Calculated properties

## BaTaAsO6 in P312, no. 149
r²SCAN results
distance to the next valence band: 0.19 eV

## Lu2WO6 in P2_12_12_1, no. 19, nitrogen on the oxygen site, 4a position with (x, y, z) = (0.18, 0.64, 0.82)
r²SCAN with HSE06 band edges results
remark: further charges may be stable
emission width at 300 K (electron capture at charge 0): 0.76 eV

## Sc2Ni2In in Cmmm, no. 65
r²SCAN results
colour CIELAB (L*): 76
colour CIELAB (a*): 1
colour CIELAB (b*): -1
colour CIELAB (C*): 2

## InCrCl2F in P4/mmm, no. 123
r²SCAN+U shifted to the HSE06 gap results
refractive index at 589 nm (across c): 2.33
refractive index at 589 nm (along c): 2.15

## Cu(C4H4N2)(SCN) in P2_1, no. 4
r²SCAN+rVV10 results
energy above hull: 309 meV/atom
cohesive energy: 4.85 eV/atom
density: 2.14 g/cm³

## YPaN2Se in I4mm, no. 107
r²SCAN results
volume: 18.4 Å³/atom

## Ba3AgAu in Pnma, no. 62
r²SCAN results
electrons per atom (filled shells, Ba 5p): 6.0
band centre from the Fermi level (filled shells, Ba 5p): -14.54 eV
electrons per atom (filled shells, Ag 4d): 9.9
band centre from the Fermi level (filled shells, Ag 4d): -4.84 eV
electrons per atom (filled shells, Au 5d): 9.8
band centre from the Fermi level (filled shells, Au 5d): -4.79 eV

## Hf3NiSi3 in C2/m, no. 12
r²SCAN results
states at the Fermi level: 0.37 per eV per atom

## Bi3SbS4Br4 in P1, +1.2% biaxial strain in the (100) plane
r²SCAN+D3(BJ) results
lowest optical phonon at the zone centre (negative if imaginary): 36.21 cm⁻¹

## Rh3Ge2 in P-3m1
PET-MAD-S 1.6 (machine-learned potential) results
elastic constant C44: 94.21 GPa
Poisson's ratio (Hill average): 0.321
longitudinal speed of sound in a polycrystal: 5.281 km/s
transverse speed of sound in a polycrystal: 2.712 km/s
elastic Debye temperature: 367.2 K

## BaZn2SiGeO7 in P2_1/m, no. 11
r²SCAN results
volume: 14.6 Å³/atom

## Al3.5Co0.5C3 in R-3m, no. 166, randomly substituted solid solution
r²SCAN results
mean nearest neighbour distances (Al–C): 2.05 Å
mean nearest neighbour distances (Co–C): 2.05 Å